Calculated properties

We ran HSE06+SOC on hole transport in YAg3Te3 (R-3) and found that its largest ratio of power factor to scattering time at 300 K with a thermopower of at least 100 μV/K in magnitude is 2.0 ×10¹⁰ W/(m K² s). When hole transport in YAg3Se3 (R-3) is calculated with HSE06+SOC, the maximum power factor divided by relaxation time at 300 K is 11 ×10¹⁰ W/(m K² s), the maximum power factor divided by relaxation time at 600 K is 27 ×10¹⁰ W/(m K² s) and the maximum power factor divided by relaxation time at 900 K is 40 ×10¹⁰ W/(m K² s). We ran r2SCAN+SOC on conduction electrons in PNF2 (Cmc2_1) and found that its largest ratio of power factor to scattering time at 300 K with a thermopower of at least 100 μV/K in magnitude is 3.3 ×10¹⁰ W/(m K² s). We ran r2SCAN+SOC on conduction electrons in Ag5PTe2S4 (Amm2) (remark: The undoped crystal's own electrons and holes change the coefficient by 10 μV/K or more up to 10²⁰ per cm³ at 300 K, up to 10²⁰ at 600 K and up to 10²⁰ at 900 K, and the second set's often at heavier doping and lower temperature too. Those values hang on the overlap, and on giving electrons and holes the same relaxation time. r2SCAN can close a real gap. HSE06 gives these bands a gap of 0.16 eV) and found that its largest ratio of power factor to scattering time at 600 K with a thermopower of at least 100 μV/K in magnitude is 38 ×10¹⁰ W/(m K² s). When conduction electrons in Ba2MgBi2 (Cmc2_1) is calculated with HSE06+SOC, the maximum power factor divided by relaxation time at 300 K is 3.4 ×10¹⁰ W/(m K² s) and the maximum power factor divided by relaxation time at 600 K is 9.2 ×10¹⁰ W/(m K² s). We ran HSE06+SOC on hole transport in Li2BeH4 (P2_1/c) and found that its maximum power factor divided by relaxation time at 300 K is 17 ×10¹⁰ W/(m K² s), its maximum power factor divided by relaxation time at 600 K is 30 ×10¹⁰ W/(m K² s) and its maximum power factor divided by relaxation time at 900 K is 34 ×10¹⁰ W/(m K² s). We ran r2SCAN+SOC on conduction electrons in SrIn2P2 (R-3m) (remark: The undoped crystal's own electrons and holes change the coefficient by 10 μV/K or more up to 10¹⁸ per cm³ at 900 K, and the second set's often at heavier doping and lower temperature too. Those values hang on the gap, and on giving electrons and holes the same relaxation time. r2SCAN usually makes a gap too narrow. HSE06 gives these bands a gap of 0.95 eV) and found that its largest ratio of power factor to scattering time at 300 K with a thermopower of at least 100 μV/K in magnitude is 30 ×10¹⁰ W/(m K² s). When hole transport in SrZn2As2 (P-3m1) is calculated with r2SCAN+SOC (remark: The undoped crystal's own electrons and holes change the coefficient by 10 μV/K or more up to 10¹⁹ per cm³ at 900 K, and the second set's often at heavier doping and lower temperature too. Those values hang on the gap, and on giving electrons and holes the same relaxation time. r2SCAN usually makes a gap too narrow. HSE06 gives these bands a gap of 1.05 eV), the maximum power factor divided by relaxation time at 900 K is 31 ×10¹⁰ W/(m K² s). When hole transport in Cu2CdGeTe2S2 (Fmm2) is calculated with r2SCAN+SOC (remark: The undoped crystal's own electrons and holes change the coefficient by 10 μV/K or more up to 10¹⁸ per cm³ at 300 K, up to 10¹⁹ at 600 K and up to 10²⁰ at 900 K, and the second set's often at heavier doping and lower temperature too. Those values, of which some even have their sign reversed, hang on the gap, and on giving electrons and holes the same relaxation time. r2SCAN usually makes a gap too narrow. HSE06 gives these bands a gap of 0.72 eV), the maximum power factor divided by relaxation time at 300 K is 17 ×10¹⁰ W/(m K² s), the maximum power factor divided by relaxation time at 600 K is 41 ×10¹⁰ W/(m K² s) and the maximum power factor divided by relaxation time at 900 K is 59 ×10¹⁰ W/(m K² s). We ran HSE06+SOC on hole transport in MgTiRhAl (F-43m) and found that its maximum power factor divided by relaxation time at 300 K is 66 ×10¹⁰ W/(m K² s), its maximum power factor divided by relaxation time at 600 K is 130 ×10¹⁰ W/(m K² s) and its maximum power factor divided by relaxation time at 900 K is 160 ×10¹⁰ W/(m K² s). When hole transport in AgCuGeSe3 (Cc) is calculated with r2SCAN+SOC (remark: The undoped crystal's own electrons and holes change the coefficient by 10 μV/K or more up to 10¹⁹ per cm³ at 300 K, up to 10²⁰ at 600 K and up to 10²⁰ at 900 K, and the second set's often at heavier doping and lower temperature too. Those values, of which some even have their sign reversed, hang on the gap, and on giving electrons and holes the same relaxation time. r2SCAN usually makes a gap too narrow. HSE06 gives these bands a gap of 0.41 eV), the maximum power factor divided by relaxation time at 300 K is 11 ×10¹⁰ W/(m K² s), the maximum power factor divided by relaxation time at 600 K is 27 ×10¹⁰ W/(m K² s) and the maximum power factor divided by relaxation time at 900 K is 39 ×10¹⁰ W/(m K² s). When hole transport in Zn4TeSe2S (I-42m) is calculated with r2SCAN+SOC, the maximum power factor divided by relaxation time at 300 K is 7.0 ×10¹⁰ W/(m K² s), the maximum power factor divided by relaxation time at 600 K is 23 ×10¹⁰ W/(m K² s) and the maximum power factor divided by relaxation time at 900 K is 45 ×10¹⁰ W/(m K² s). When hole transport in Ba3HfSn2O9 (P-3m1) is calculated with HSE06+SOC, the maximum power factor divided by relaxation time at 300 K is 32 ×10¹⁰ W/(m K² s), the maximum power factor divided by relaxation time at 600 K is 51 ×10¹⁰ W/(m K² s) and the maximum power factor divided by relaxation time at 900 K is 61 ×10¹⁰ W/(m K² s). When hole transport in Al2CS (P-4m2) is calculated with r2SCAN+SOC (remark: The undoped crystal's own electrons and holes change the coefficient by 10 μV/K or more up to 10¹⁸ per cm³ at 900 K, and the second set's often at heavier doping and lower temperature too. Those values hang on the gap, and on giving electrons and holes the same relaxation time. r2SCAN usually makes a gap too narrow. HSE06 gives these bands a gap of 1.18 eV), the maximum power factor divided by relaxation time at 300 K is 26 ×10¹⁰ W/(m K² s), the maximum power factor divided by relaxation time at 600 K is 86 ×10¹⁰ W/(m K² s) and the maximum power factor divided by relaxation time at 900 K is 140 ×10¹⁰ W/(m K² s). When conduction electrons in KAg2PS4 (I-42m) is calculated with HSE06+SOC, the largest ratio of power factor to scattering time at 600 K with a thermopower of at least 100 μV/K in magnitude is 5.7 ×10¹⁰ W/(m K² s) and the largest ratio of power factor to scattering time at 900 K with a thermopower of at least 100 μV/K in magnitude is 11 ×10¹⁰ W/(m K² s). When hole transport in Cu2HgSnSe2S2 (C2) is calculated with r2SCAN+SOC (remark: The undoped crystal's own electrons and holes change the coefficient by 10 μV/K or more up to 10¹⁹ per cm³ at 300 K, up to 10²⁰ at 600 K and up to 10²⁰ at 900 K, and the second set's often at heavier doping and lower temperature too. Those values, of which some even have their sign reversed, hang on the gap, and on giving electrons and holes the same relaxation time. r2SCAN can close a real gap. HSE06 gives these bands a gap of 0.49 eV), the maximum power factor divided by relaxation time at 300 K is 14 ×10¹⁰ W/(m K² s), the maximum power factor divided by relaxation time at 600 K is 39 ×10¹⁰ W/(m K² s) and the maximum power factor divided by relaxation time at 900 K is 61 ×10¹⁰ W/(m K² s). We ran r2SCAN+SOC on hole transport in Ca5(AsO4)3F (P-1) (remark: The holes are so heavy that they may hop rather than move in bands, which the calculation assumes) and found that its maximum power factor divided by relaxation time at 300 K is 3.1 ×10¹⁰ W/(m K² s), its maximum power factor divided by relaxation time at 600 K is 4.1 ×10¹⁰ W/(m K² s) and its maximum power factor divided by relaxation time at 900 K is 4.0 ×10¹⁰ W/(m K² s). When conduction electrons in NaCl-type LaSb is calculated with HSE06+SOC, the maximum power factor divided by relaxation time at 300 K is 2.8 ×10¹⁰ W/(m K² s), the maximum power factor divided by relaxation time at 600 K is 10 ×10¹⁰ W/(m K² s) and the maximum power factor divided by relaxation time at 900 K is 22 ×10¹⁰ W/(m K² s). When conduction electrons in Zr3Pd4Bi2Sb2 (I-42m) is calculated with HSE06+SOC, the maximum power factor divided by relaxation time at 300 K is 12 ×10¹⁰ W/(m K² s), the maximum power factor divided by relaxation time at 600 K is 37 ×10¹⁰ W/(m K² s) and the maximum power factor divided by relaxation time at 900 K is 63 ×10¹⁰ W/(m K² s). We ran HSE06+SOC on hole transport in ZnTa2O6 (Imm2) and found that its maximum power factor divided by relaxation time at 300 K is 11 ×10¹⁰ W/(m K² s), its maximum power factor divided by relaxation time at 600 K is 28 ×10¹⁰ W/(m K² s) and its maximum power factor divided by relaxation time at 900 K is 45 ×10¹⁰ W/(m K² s). We ran r2SCAN+SOC on conduction electrons in RbVO3 (Pbcm) (remark: The electrons are so heavy that they may hop rather than move in bands, which the calculation assumes) and found that its maximum power factor divided by relaxation time at 300 K is 12 ×10¹⁰ W/(m K² s), its maximum power factor divided by relaxation time at 600 K is 17 ×10¹⁰ W/(m K² s) and its maximum power factor divided by relaxation time at 900 K is 18 ×10¹⁰ W/(m K² s). We ran r2SCAN+SOC on holes in La3Ga5ZrO14 (P321) and found that its maximum power factor divided by relaxation time at 300 K is 14 ×10¹⁰ W/(m K² s), its maximum power factor divided by relaxation time at 600 K is 15 ×10¹⁰ W/(m K² s) and its maximum power factor divided by relaxation time at 900 K is 14 ×10¹⁰ W/(m K² s). We ran HSE06+SOC on hole transport in HgGa4As4S (R3m) and found that its maximum power factor divided by relaxation time at 300 K is 5.0 ×10¹⁰ W/(m K² s). When hole transport in alpha-PbO2-type GeO2 is calculated with HSE06+SOC, the maximum power factor divided by relaxation time at 300 K is 12 ×10¹⁰ W/(m K² s), the maximum power factor divided by relaxation time at 600 K is 37 ×10¹⁰ W/(m K² s) and the maximum power factor divided by relaxation time at 900 K is 52 ×10¹⁰ W/(m K² s). We ran r2SCAN+SOC on holes in ZnInGaTeS3 (P1) and found that its maximum power factor divided by relaxation time at 300 K is 16 ×10¹⁰ W/(m K² s), its maximum power factor divided by relaxation time at 600 K is 33 ×10¹⁰ W/(m K² s) and its maximum power factor divided by relaxation time at 900 K is 41 ×10¹⁰ W/(m K² s). We ran r2SCAN+SOC on conduction electrons in Sr2OI2 (Ibam) and found that its maximum power factor divided by relaxation time at 300 K is 3.2 ×10¹⁰ W/(m K² s), its maximum power factor divided by relaxation time at 600 K is 10 ×10¹⁰ W/(m K² s) and its maximum power factor divided by relaxation time at 900 K is 19 ×10¹⁰ W/(m K² s). We ran HSE06+SOC on hole transport in Na3POS3 (Cmc2_1) (remark: The holes are so heavy that they may hop rather than move in bands, which the calculation assumes) and found that its maximum power factor divided by relaxation time at 300 K is 7.1 ×10¹⁰ W/(m K² s), its maximum power factor divided by relaxation time at 600 K is 9.1 ×10¹⁰ W/(m K² s) and its maximum power factor divided by relaxation time at 900 K is 9.5 ×10¹⁰ W/(m K² s). We ran HSE06+SOC on hole transport in AgCSO3F3 (R-3) and found that its maximum power factor divided by relaxation time at 300 K is 11 ×10¹⁰ W/(m K² s), its maximum power factor divided by relaxation time at 600 K is 16 ×10¹⁰ W/(m K² s) and its maximum power factor divided by relaxation time at 900 K is 18 ×10¹⁰ W/(m K² s). When conduction electrons in AuAlTe2 (Pccm) is calculated with r2SCAN+SOC, the maximum power factor divided by relaxation time at 300 K is 2.4 ×10¹⁰ W/(m K² s), the maximum power factor divided by relaxation time at 600 K is 6.7 ×10¹⁰ W/(m K² s) and the maximum power factor divided by relaxation time at 900 K is 15 ×10¹⁰ W/(m K² s). When hole transport in NaTi2(PO4)3 (R-3c) is calculated with HSE06+SOC, the maximum power factor divided by relaxation time at 300 K is 6.8 ×10¹⁰ W/(m K² s), the maximum power factor divided by relaxation time at 600 K is 13 ×10¹⁰ W/(m K² s) and the maximum power factor divided by relaxation time at 900 K is 15 ×10¹⁰ W/(m K² s). When conduction electrons in Ba2ZrGeO6 (Fm-3m) is calculated with HSE06+SOC, the maximum power factor divided by relaxation time at 300 K is 18 ×10¹⁰ W/(m K² s), the maximum power factor divided by relaxation time at 600 K is 52 ×10¹⁰ W/(m K² s) and the maximum power factor divided by relaxation time at 900 K is 86 ×10¹⁰ W/(m K² s). When hole transport in K2PdC2 (P-3m1) is calculated with r2SCAN+SOC, the maximum power factor divided by relaxation time at 300 K is 58 ×10¹⁰ W/(m K² s), the maximum power factor divided by relaxation time at 600 K is 110 ×10¹⁰ W/(m K² s) and the maximum power factor divided by relaxation time at 900 K is 140 ×10¹⁰ W/(m K² s).